Calculated properties

FeAg2SrF8 [P2/m] | r2SCAN+U | Vzz(Fe) 4.44 ×10²¹ V/m² | ηQ(Fe) 0.29
CoSmSi3 [I4mm] | DFT (r2SCAN) | Vzz(Co) -1.71 ×10²¹ V/m² | ηQ(Co) 0.00 | size of the Co NMR quadrupolar coupling CQ 17.3 MHz | Co NQR frequency ν_NQR (highest line) 3.71 MHz
ZnCu2Mg [P4/mmm] | DFT (r2SCAN) | Vzz(Mg) 0.00 ×10²¹ V/m² | Vzz(Cu) -0.31 ×10²¹ V/m² | ηQ(Cu) 0.00 | size of the Cu NMR quadrupolar coupling CQ 1.63 MHz | Cu NQR frequency ν_NQR (highest line) 0.817 MHz
InZn2Mg8 [C2/m] | DFT (r2SCAN) | Vzz(Zn) 3.32 ×10²¹ V/m² | ηQ(Zn) 0.39 | size of the Zn NMR quadrupolar coupling CQ 9.78 MHz | Zn NQR frequency ν_NQR (highest line) 2.85 MHz | Vzz(In) 5.36 ×10²¹ V/m² | ηQ(In) 0.36
Zn4CuSc [Pmma] | DFT (r2SCAN) | Vzz(Sc) 1.54 ×10²¹ V/m² | ηQ(Sc) 0.83 | size of the Sc NMR quadrupolar coupling CQ 8.17 MHz | Sc NQR frequency ν_NQR (highest line) 1.62 MHz | Vzz(Cu) 2.16 ×10²¹ V/m² | ηQ(Cu) 0.32
NiAgSe2 [R-3m] | DFT (r2SCAN) | Vzz(Se) 2.05 ×10²¹ V/m² | ηQ(Se) 0.00
CaCu3Al2 [Cmcm] | DFT (r2SCAN) | Vzz(Ca) 1.36 ×10²¹ V/m² | ηQ(Ca) 0.93 | size of the Ca NMR quadrupolar coupling CQ 1.34 MHz | Ca NQR frequency ν_NQR (highest line) 0.261 MHz | Vzz(Al) 1.01 ×10²¹ V/m² | ηQ(Al) 0.72
Ag2Mg3Sr4 [C2/m] | DFT (r2SCAN) | Vzz(Ag) 5.32 ×10²¹ V/m² | ηQ(Ag) 0.46
Ga2Pd4ZrHf [P-6m2] | DFT (r2SCAN) | Vzz(Hf) -15.1 ×10²¹ V/m² | ηQ(Hf) 0.00 | size of the Hf NMR quadrupolar coupling CQ 1233 MHz | Hf NQR frequency ν_NQR (highest line) 264 MHz | Vzz(Zr) -6.19 ×10²¹ V/m² | ηQ(Zr) 0.00
Sn2ZnCuBa2 [P-6m2] | DFT (r2SCAN) | Vzz(Ba) -4.49 ×10²¹ V/m² | ηQ(Ba) 0.00 | size of the Ba NMR quadrupolar coupling CQ 25.6 MHz | Ba NQR frequency ν_NQR (highest line) 12.8 MHz | Vzz(Cu) 3.65 ×10²¹ V/m² | ηQ(Cu) 0.00
MnPb2BaSe4 [Cmcm] | r2SCAN+rVV10 | Vzz(Mn) -0.38 ×10²¹ V/m² | ηQ(Mn) 0.17 | size of the Mn NMR quadrupolar coupling CQ 3.06 MHz | Mn NQR frequency ν_NQR (highest line) 0.911 MHz
Sn2Au4MgLa [R-3m] | DFT (r2SCAN) | Vzz(La) 2.52 ×10²¹ V/m² | ηQ(La) 0.00 | size of the La NMR quadrupolar coupling CQ 12.6 MHz | La NQR frequency ν_NQR (highest line) 2.69 MHz | Vzz(Mg) 0.80 ×10²¹ V/m² | ηQ(Mg) 0.00
InAu2MgBa [I-4m2] | DFT (r2SCAN) | Vzz(Ba) 5.14 ×10²¹ V/m² | ηQ(Ba) 0.00 | size of the Ba NMR quadrupolar coupling CQ 29.4 MHz | Ba NQR frequency ν_NQR (highest line) 14.7 MHz | Vzz(Mg) 0.34 ×10²¹ V/m² | ηQ(Mg) 0.00
URb2Se2Br2 [I4/mmm] | r2SCAN+rVV10 | Vzz(Br) 6.83 ×10²¹ V/m² | ηQ(Br) 0.00 | size of the Br NMR quadrupolar coupling CQ 51.0 MHz | Br NQR frequency ν_NQR (highest line) 25.5 MHz
GaMnPt2 [P4/mmm] | DFT (r2SCAN) | Vzz(Mn) -3.95 ×10²¹ V/m² | ηQ(Mn) 0.00 | size of the Mn NMR quadrupolar coupling CQ 31.6 MHz | Mn NQR frequency ν_NQR (highest line) 9.47 MHz | Vzz(Ga) -0.38 ×10²¹ V/m² | ηQ(Ga) 0.00
Sr2YBiO6 [Fm-3m] | DFT (r2SCAN) | Vzz(Sr) 0.00 ×10²¹ V/m² | Vzz(Y) 0.00 ×10²¹ V/m² | Vzz(Bi) 0.00 ×10²¹ V/m² | Vzz(O) 6.16 ×10²¹ V/m² | ηQ(O) 0.00 | size of the O NMR quadrupolar coupling CQ 3.81 MHz
CoFe2CrP2 [Pmc21] | DFT (r2SCAN) | Vzz(Cr) -2.26 ×10²¹ V/m² | ηQ(Cr) 0.68 | size of the Cr NMR quadrupolar coupling CQ 8.18 MHz | Cr NQR frequency ν_NQR (highest line) 4.40 MHz | Vzz(Co) 2.22 ×10²¹ V/m² | ηQ(Co) 0.79
YAuGa3 [I-4m2] | DFT (r2SCAN) | Vzz(Y) 2.09 ×10²¹ V/m² | ηQ(Y) 0.00
Al2Ir2NbTaLi2 [P-4m2] | DFT (r2SCAN) | Vzz(Li) 0.00 ×10²¹ V/m² | Vzz(Ta) 0.48 ×10²¹ V/m² | ηQ(Ta) 0.00 | size of the Ta NMR quadrupolar coupling CQ 37.1 MHz | Ta NQR frequency ν_NQR (highest line) 7.96 MHz | Vzz(Nb) -0.181 ×10²¹ V/m²
RuBaSb2 [Cmcm] | r2SCAN+rVV10 | Vzz(Ba) 2.52 ×10²¹ V/m² | ηQ(Ba) 0.30 | size of the Ba NMR quadrupolar coupling CQ 14.4 MHz | Ba NQR frequency ν_NQR (highest line) 7.30 MHz | Vzz(Ru) 0.97 ×10²¹ V/m² | ηQ(Ru) 0.09
Ta2Co2Rh [P4/mbm] | DFT (r2SCAN) | Vzz(Ta) 6.71 ×10²¹ V/m² | ηQ(Ta) 0.32 | size of the Ta NMR quadrupolar coupling CQ 514 MHz | Ta NQR frequency ν_NQR (highest line) 109 MHz | Vzz(Co) 7.75 ×10²¹ V/m² | ηQ(Co) 0.21
Zr2PN [P63/mmc] | DFT (r2SCAN) | Vzz(Zr) -1.10 ×10²¹ V/m² | ηQ(Zr) 0.00 | size of the Zr NMR quadrupolar coupling CQ 4.67 MHz | Zr NQR frequency ν_NQR (highest line) 1.40 MHz | Vzz(P) -0.35 ×10²¹ V/m² | ηQ(P) 0.00
VNb4MgO12 [P1] | r2SCAN+U | Vzz(Mg) 0.64 ×10²¹ V/m² | ηQ(Mg) 0.29 | size of the Mg NMR quadrupolar coupling CQ 3.06 MHz | Mg NQR frequency ν_NQR (highest line) 0.903 MHz | Vzz(V) 1.04 ×10²¹ V/m² | ηQ(V) 0.22
Hg2NaRbI6 [R3] | r2SCAN+rVV10 | Vzz(Rb) 1.57 ×10²¹ V/m² | ηQ(Rb) 0.00 | size of the Rb NMR quadrupolar coupling CQ 5.05 MHz | Rb NQR frequency ν_NQR (highest line) 2.53 MHz | Vzz(Na) 0.187 ×10²¹ V/m² | ηQ(Na) 0.00
C3H11NO7P2Zn [P-1] | r2SCAN+rVV10 | Vzz(N) -3.37 ×10²¹ V/m² | ηQ(N) 0.31 | size of the N NMR quadrupolar coupling CQ 1.67 MHz | N NQR frequency ν_NQR (highest line) 1.38 MHz | Vzz(Zn) -2.90 ×10²¹ V/m² | ηQ(Zn) 0.97
FeVZr [Imma] | DFT (r2SCAN) | Vzz(Zr) 1.93 ×10²¹ V/m² | ηQ(Zr) 0.41 | size of the Zr NMR quadrupolar coupling CQ 8.19 MHz | Zr NQR frequency ν_NQR (highest line) 2.38 MHz | Vzz(V) -1.55 ×10²¹ V/m² | ηQ(V) 0.05
Zn6HfY2 [P6/mmm] | DFT (r2SCAN) | Vzz(Y) -3.20 ×10²¹ V/m² | ηQ(Y) 0.00 | Vzz(Hf) -19.4 ×10²¹ V/m² | ηQ(Hf) 0.00 | size of the Hf NMR quadrupolar coupling CQ 1585 MHz | Hf NQR frequency ν_NQR (highest line) 340 MHz
Sn3As2Te6 [P-3] | r2SCAN+rVV10 | Vzz(As) -10.6 ×10²¹ V/m² | ηQ(As) 0.00 | size of the As NMR quadrupolar coupling CQ 79.7 MHz | As NQR frequency ν_NQR (highest line) 39.9 MHz | Vzz(Te) 44.1 ×10²¹ V/m² | ηQ(Te) 0.49
La4RuPd3 [Pmm2] | DFT (r2SCAN) | Vzz(Ru) 6.59 ×10²¹ V/m² | ηQ(Ru) 0.93 | size of the Ru NMR quadrupolar coupling CQ 73.3 MHz | Ru NQR frequency ν_NQR (highest line) 19.6 MHz
ZrPS [Immm] | DFT (r2SCAN) | Vzz(S) 1.12 ×10²¹ V/m² | ηQ(S) 0.90 | size of the S NMR quadrupolar coupling CQ 1.89 MHz | S NQR frequency ν_NQR (highest line) 1.06 MHz
Cu4Ca3Si2 [C2/m] | DFT (r2SCAN) | Vzz(Si) -0.72 ×10²¹ V/m² | ηQ(Si) 0.22
AlGaAg2 [C2/c] | DFT (r2SCAN) | Vzz(Al) -1.67 ×10²¹ V/m² | ηQ(Al) 0.37 | size of the Al NMR quadrupolar coupling CQ 5.90 MHz | Al NQR frequency ν_NQR (highest line) 1.73 MHz